First-principles data

Compound, Space group, Case, Theory, Remark, Result
MgZn8, "I4/mmm, No. 139", -, DFT (r2SCAN), -, volume 14.9 Å³/atom
SrNiIn4(112) surface, "Cmcm, No. 63", "In-terminated, with Ni beneath", DFT (r2SCAN), -, work function Φ 3.73 eV
palladium(IV) chloride, "I41md, No. 109", -, HSE03, -, volume 23.9 Å³/atom
cobalt digermanide, "I4/mcm, No. 140", -, DFT-PBEsol, -, density of states within about 0.4 eV of the Fermi energy 0.452 states/eV per atom
Fe3Cr2V(PO4)6, "P1, No. 1", -, r²SCAN+U, -, volume 11.7 Å³/atom
Rh2PdIn3, "P-3m1, No. 164", -, DFT (r2SCAN), -, lightness in the CIE L*a*b* color space 72; CIELAB a* 4; CIELAB b* 8; colour coordinate C* (CIELAB) 9
AlB2-type tantalum diboride, "P6/mmm, No. 191", dilute-limit Ag incorporation, DFT (r2SCAN), it replaces Ta; with a chemical potential of -1.32 eV for the replaced atom, E_sol relative to the pure solute element 2.60 eV
Cd4ZnO5, R3m, holes, r²SCAN with spin–orbit coupling, "The undoped crystal's own electrons and holes change the coefficient by 10 μV/K or more up to 10¹⁹ per cm³ at 300 K, up to 10²⁰ at 600 K and up to 10²⁰ at 900 K, and the second set's often at heavier doping and lower temperature too. Those values, of which some even have their sign reversed, hang on the gap, and on giving electrons and holes the same relaxation time. r2SCAN usually makes a gap too narrow", "Seebeck coefficient (1e+18 cm⁻³ doping, 300 K) -146 uV/K; Seebeck coefficient (1e+19 cm⁻³ doping, 300 K) 326 uV/K; Seebeck coefficient (1e+20 cm⁻³ doping, 300 K) 246 uV/K; Seebeck coefficient (1e+21 cm⁻³ doping, 300 K) 95 uV/K"
Ba2Eu3Si7, P-62m, -, DFT (r2SCAN), -, absolute value of eQV_zz/h at the europium nucleus 69.8 MHz; highest-frequency Eu NQR line 20.8 MHz
MgZn4S5, "P3m1, No. 156", -, r²SCAN+rVV10, -, "κ_L along a at 300 K (BTE, r2SCAN) 23.91 W/(m K); b-axis lattice thermal conductivity at 300 K from the Boltzmann transport equation with r2SCAN 23.91 W/(m K); lattice thermal conductivity along the c axis at 300 K (BTE, r2SCAN) 12.68 W/(m K); phonon mean-free-path at a normalised accumulated thermal conductivity of 0.5 at 300 K (Peierls–Boltzmann equation, r²SCAN) 230.9 nm; mean κ_lat at 300 K with no phonon–isotope scattering (r2SCAN phonon BTE) 21.34 W/(m K); four-phonon contribution to the total scattering rate of heat-carrying phonons at 300 K (BTE, r2SCAN) 13.7 %"
BaMg3TiN4, "Cm, No. 8", at 300 kelvin, DFT (r2SCAN), -, lattice thermal conductivity (k_L) 8.2 W/(m K); κ_lat without phonon-isotope scattering 8.4 W/(m K); lattice thermal conductivity at a grain size of 100 nm 5.3 W/(m K); lattice contribution to the thermal diffusivity 3.6 mm²/s; isochoric volumetric heat capacity 2.27 MJ/(m³ K); anharmonic phonon linewidth as a percentage of phonon frequency (weighted by heat capacity) 1.2
PmBiO4, "C2/c, No. 15", -, r²SCAN shifted to the HSE06 gap, 4f levels left out, computed blueshift of the absorption onset from the bandgap 0.16 eV; energy at which direct absorption first reaches 10 per micrometre 3.12 eV; direct absorption coefficient at 589 nm 0.00 per μm; ideal solar cell efficiency for a 0.5 μm thick absorber with direct absorption only 12.8 %
Ta5WCr4, P4/mmm, -, DFT-PBEsol, -, bulk elastic modulus 240 GPa
B4P3Sb, "Amm2, No. 38", -, DFT-PBEsol, -, frequency of the lowest Γ-point optical mode (negative values denote imaginary frequencies) 128.2 cm-1; mean κ_lat (T = 300 K) 162.8 W/(m K); directionally averaged lattice thermal conductivity at 300 K without isotope scattering 185.2 W/(m K)
CeTcH4, "Ama2, No. 40", -, hybrid DFT (HSE06), -, computed E_gap 1.77 eV
"Ca2SiO4 (010) deposited on RbTbSe2 (10-14), coincidence cell 2", -, -, r²SCAN+rVV10 with HSE06 band edges, 4f levels left out, barrier height for holes going from Ca2SiO4 to RbTbSe2 -2.25 eV; barrier height for electrons going from RbTbSe2 to Ca2SiO4 1.14 eV
Rb4ZrS4, "P42/nmc, No. 137", -, r²SCAN+rVV10, -, Zr–S nearest-neighbor distance 2.41 Å; Rb–S nearest-neighbor distance 3.32 Å
Sr3Pt4Zn4, "Immm, No. 71", -, DFT (r2SCAN), -, shear elastic modulus 25.6 GPa; elastic modulus (E) 69.4 GPa; Poisson coefficient 0.35; theoretical density 9.03 g/cm^3; bulk modulus under hydrostatic loading 74.8 GPa; A_U 0.28
PtSi (101) on a cubic GeTe (111) substrate, -, -, r²SCAN+rVV10, this method failed a lab check: work of separation, interface separation energy 1.30 J/m2
cubic ZnS (110) on an AgAlS2 (110) substrate, -, -, r²SCAN+rVV10, -, interface separation energy 0.520 J/m2; minimum interfacial distance 2.28 Å; interface dipole (ID) -0.640 eV
LiHgGaCl4, "C2/m, No. 12", -, r²SCAN+rVV10, -, E above hull 98 meV atom⁻¹; crystal binding energy relative to isolated atoms 2.85 eV/atom; theoretical density 3.72 g/cm^3; formation energy per atom including spin-orbit coupling -1.315 eV/atom
YbTaH7, "P21/m, No. 11", -, DFT (r2SCAN), -, electron occupation of the 5d subshell per ytterbium atom 1.5; band center ε_5d − E_F of occupied Yb states -5.27 eV; electron occupation of the 4f subshell per ytterbium atom 13.8; electron occupation of the 5d subshell per tantalum atom 3.9; band center ε_5d − E_F of occupied Ta states -4.81 eV
erbium monobismuthide, "Fm-3m, No. 225", -, r²SCAN+rVV10, -, bulk elastic modulus 63 GPa
Zn4TeSe3, "P-43m, No. 215", interstitial Se, r²SCAN+rVV10 with HSE06 band edges, -, PL band width W(300 K) for hole capture by the -2 state 0.46 eV